Within GGA-PBEsol, Ba6Re2N6O (space group R-3) is found to have a conventional cell volume (hexagonal axes) of 959.3 Å³, a number of formula units Z of 3 and a volume per atom of 21.32 Å³.